YTi2Ir2 (space group I4/mmm) was studied in GGA-PBEsol, where its unit cell volume (Z = 2) equals 187.6 Å³.
Ca2MgPd3Ge4 (space group P-4m2, #115) was studied in r²SCAN, where its unit cell volume equals 193.5 Å³, its number of atoms in the cell equals 10 and its volume per atom equals 19.35 Å³.
Within LDA, Y2PbSnO6 (space group R-3, #148) is found to have a unit cell volume (hexagonal axes) of 440.3 Å³ and a number of atoms in the cell of 30.
ErNbMo4 (space group F-43m, #216) was studied in PET-OMat-S (machine-learned potential), where its unit cell volume (24 atoms) equals 440.3 Å³ and its volume per atom equals 18.34 Å³.
Li2Zn4O5 (space group Pnnm) was studied in r²SCAN, where its unit cell volume (Z = 2) equals 240.2 Å³ and its volume per atom equals 10.92 Å³.
Cu4Zn3Ga2 (space group R-3m) was studied in r²SCAN, where its unit cell volume (hexagonal axes) equals 367.7 Å³ and its number of atoms in the cell equals 27.
Rb2OsO4 (space group P63/mcm) was studied in r²SCAN, where its unit cell volume equals 249.8 Å³ and its number of formula units Z equals 2.
Cs3LiZnSe2I2 (space group I-4m2, #119) was studied in r²SCAN, where its unit cell volume equals 636.1 Å³ and its number of atoms in the cell equals 18.
Within HSE, Mg2Zn2SSe3 (space group Cm, #8) is found to have a unit cell volume (16 atoms) of 380.5 Å³ and a volume per atom of 23.78 Å³.
Within r²SCAN, FeCu8 (space group I4/mmm, #139) (remark: not the ground state) is found to have a unit cell volume (Z = 2) of 208.5 Å³ and a volume per atom of 11.58 Å³.
W2CuAl (space group Pmmm, #47) was studied in r2SCAN+SOC, where its unit cell volume equals 58.23 Å³ and its number of formula units Z equals 1.
MgZn3 (space group P63/mmc, #194) was studied in r²SCAN, where its unit cell volume equals 129.0 Å³ and its number of formula units Z equals 2.
Within HISS, Ba6Ru2N6O (space group R-3, #148) (remark: doubtful) is found to have a unit cell volume (hexagonal axes) of 955.6 Å³ and a number of formula units Z of 3.
Within GGA-PBEsol, Fe2InSb (space group P-6m2, #187) is found to have a unit cell volume of 208.4 Å³ and a number of atoms in the cell of 12.
Ni3Cu7 (space group Cm) was studied in GGA-PBEsol, where its unit cell volume (20 atoms) equals 219.8 Å³.
Ti2HgH2 (space group I4/mmm) was studied in rev-vdW-DF2, where its unit cell volume (10 atoms) equals 115.5 Å³ and its volume per atom equals 11.55 Å³.